First-principles data

Compound; Symmetry; Theory; Result
orthorhombic TiGeO4; Cmmm; rigid-ion Morse (force field); cell volume V (Z = 2) 119.1 Å³
YCo2Si2; I4/mmm; GGA-PBE; "unit cell volume (10 atoms) 146.8 Å³; volume per atom 14.68 Å³"
Ni9RuGa2; P4/mmm; r²SCAN; "conventional cell volume 134.9 Å³; number of formula units Z 1; volume per atom 11.24 Å³"
monoclinic MoW2TaP4; C2; GGA-PBEsol; cell volume V (16 atoms) 232.1 Å³
1T-tin diselenide; -; vdW-DF-cx; "unit cell volume 77.03 Å³; number of atoms in the cell 3"
orthorhombic SnPbCsBr5; Fmmm; GGA-PBE; conventional cell volume (Z = 8) 2385 Å³
tetragonal ordered Sn0.5Si0.5O2; P-42_1m; PET-OMAD-S (machine-learned potential); cell volume (12 atoms) 118.6 Å³
tetragonal Ra2GeO4; I4/mmm; GGA-PBEsol; "cell volume V 219.1 Å³; number of atoms in the cell 14"